Computed values

- LaGe on F-terminated diamond(001): r2SCAN with HSE06 band edges (remark: this method failed its lab check) electron barrier 0.27 eV, hole barrier 5.02 eV
- P4/mbm Nb3Si2 (100) contact to F-43m HoAuSn (110): r2SCAN+rVV10 with HSE06 band edges (remark: this method failed a lab check: a barrier's change between two metals on one substrate; 4f levels left out) electron barrier 0.12 eV, hole barrier -0.08 eV
- CuPd (110) on WO3 (001): r2SCAN+rVV10 with HSE06 band edges electron barrier 0.33 eV
- CoIn2 on InAs(001): r2SCAN with HSE06 band edges (remark: this method failed its lab check) electron barrier -0.33 eV, hole barrier 0.58 eV